{"compound": "CuSr2AsO6", "space_group": "No. 225", "method": "PBEsol", "D(E) averaged from about 0.4 eV below to about 0.4 eV above EF [states/eV per atom]": 0.536}
{"compound": "hexagonal ReB2", "system": "P-on-B substitution, 25% P-doped", "method": "WC", "D(E) averaged from about 0.4 eV below to about 0.4 eV above EF [states/eV per atom]": 0.324}
{"compound": "Zr", "space_group": "Fm-3m", "method": "PBEsol", "D(E) averaged from about 0.4 eV below to about 0.4 eV above EF [states/eV per atom]": 1.425}
{"compound": "Nb-Mo compound Nb3Mo", "space_group": "No. 225", "method": "r2SCAN", "D(E) averaged from about 0.4 eV below to about 0.4 eV above EF [states/eV per atom]": 0.969}
{"compound": "yttrium titanium copper oxide (YTi4Cu3O12)", "space_group": "No. 204", "method": "PBEsol", "D(E) averaged from about 0.4 eV below to about 0.4 eV above EF [states/eV per atom]": 0.211, "maximum spin magnetic moment on a single atom [Bohr magnetons]": 0.428}
{"compound": "Ag-Al compound Ag3Al4", "space_group": "No. 139", "system": "neutral vacancy on the Al sublattice (next to 4 Ag and 8 Al), 35-atom simulation cell", "method": "PBEsol", "remark": "doubtful", "D(E) averaged from about 0.4 eV below to about 0.4 eV above EF [states/eV per atom]": 0.336}
{"compound": "LiAuCu", "space_group": "Imma", "method": "AM05", "D(E) averaged from about 0.4 eV below to about 0.4 eV above EF [states/eV per atom]": 0.288}
{"compound": "Pt4SiGe", "space_group": "No. 65", "method": "r²SCAN+D3(BJ)-ATM", "D(E) averaged from about 0.4 eV below to about 0.4 eV above EF [states/eV per atom]": 0.251, "formation energy referenced to the I4/mmm phases of Pt2Si and Pt2Ge [meV/atom]": 7.079}
{"compound": "body-centered cubic Ta", "observed": "shear modulus 68.9 GPa (293 K, isotropic aggregate), Young's modulus 186 GPa (wire), C11 266 GPa (bcc), C12 154.46 GPa (cubic, single crystal, 298 K), C44 82 GPa (single crystal, 300 K)", "method": "PBEsol", "D(E) averaged from about 0.4 eV below to about 0.4 eV above EF [states/eV per atom]": 1.273, "Hill-averaged shear modulus GH [GPa]": 68.47, "modulus of elasticity (Hill average) [GPa]": 185.2, "elastic stiffness coefficient c11 [GPa]": 286.5, "elastic stiffness coefficient c12 [GPa]": 171.1, "elastic stiffness coefficient c44 [GPa]": 76.74}
{"compound": "δ-TiN", "method": "LDA", "D(E) averaged from about 0.4 eV below to about 0.4 eV above EF [states/eV per atom]": 0.396}
{"compound": "PtPdSe3Te", "space_group": "P21", "method": "LDA", "D(E) averaged from about 0.4 eV below to about 0.4 eV above EF [states/eV per atom]": 0.293}
{"compound": "cubic Fe3O4", "system": "uniaxial strain ε = -1% along [001]", "observed": "unstrained Fe3O4 (Fd-3m): ordered moment 3.82 μB (for Fe, A site, polarized neutron diffraction)", "method": "LDA", "D(E) averaged from about 0.4 eV below to about 0.4 eV above EF [states/eV per atom]": 0.534, "spin polarization near EF [%]": -59.25, "maximum spin magnetic moment on a single atom [Bohr magnetons]": 3.406}
{"compound": "aluminum tantalum telluride (AlTaTe4)", "space_group": "No. 187", "method": "LDA", "D(E) averaged from about 0.4 eV below to about 0.4 eV above EF [states/eV per atom]": 0.674}
{"compound": "In-Sn compound InSn", "space_group": "No. 123", "method": "PBE", "D(E) averaged from about 0.4 eV below to about 0.4 eV above EF [states/eV per atom]": 0.517}
{"compound": "titanium molybdenum tungsten telluride (TiMo2WTe8)", "space_group": "No. 25", "system": "(010) in-plane biaxial strain of +1.5%", "method": "r²SCAN+rVV10", "D(E) averaged from about 0.4 eV below to about 0.4 eV above EF [states/eV per atom]": 0.329}
{"compound": "Si8C7Ge", "space_group": "No. 6", "method": "LDA", "D(E) averaged from about 0.4 eV below to about 0.4 eV above EF [states/eV per atom]": 0.071}
{"compound": "TaMoS3Se", "space_group": "P3m1", "method": "r2SCAN", "D(E) averaged from about 0.4 eV below to about 0.4 eV above EF [states/eV per atom]": 0.324}
{"compound": "ScOs2", "space_group": "P63/mmc", "method": "r2SCAN", "D(E) averaged from about 0.4 eV below to about 0.4 eV above EF [states/eV per atom]": 0.834}
{"compound": "Sn2VSSe5", "system": "sheet", "method": "PBEsol", "D(E) averaged from about 0.4 eV below to about 0.4 eV above EF [states/eV per atom]": 0.391}
{"compound": "AgSb2AlTe5", "space_group": "No. 156", "method": "LDA", "D(E) averaged from about 0.4 eV below to about 0.4 eV above EF [states/eV per atom]": 0.261}
{"compound": "Rh-Al compound RhAl2", "space_group": "No. 225", "method": "revTPSS", "D(E) averaged from about 0.4 eV below to about 0.4 eV above EF [states/eV per atom]": 0.421}
{"compound": "NiAg11Sn3Sb", "space_group": "Pm", "system": "-3% biaxial strain in the (100) plane", "method": "PBEsol", "D(E) averaged from about 0.4 eV below to about 0.4 eV above EF [states/eV per atom]": 0.319, "strain energy [meV/atom]": 11.25, "mean in-plane stress σ∥ (positive = tensile) [GPa]": -3.422}
{"compound": "Cd4S3Te", "space_group": "No. 166", "method": "r2SCAN", "remark": "doubtful", "D(E) averaged from about 0.4 eV below to about 0.4 eV above EF [states/eV per atom]": 0.115}
{"compound": "Co-Ag compound CoAg", "space_group": "No. 166", "system": "collinear AFM, moments changing sign from one (0001) plane to the next", "method": "WC", "D(E) averaged from about 0.4 eV below to about 0.4 eV above EF [states/eV per atom]": 1.192, "maximum spin magnetic moment on a single atom [Bohr magnetons]": 1.771, "energy relative to the ferromagnetically initialized state [meV per Co atom]": 30.96}